We ran DFT-r2SCAN on SrFe2O4 [Cm] and found that its total spin moment per formula unit is 0.00 μB.

We ran optB86b-vdW on rock-salt PbTe [Fm-3m] and found that its total spin moment per formula unit is 0.00 μB.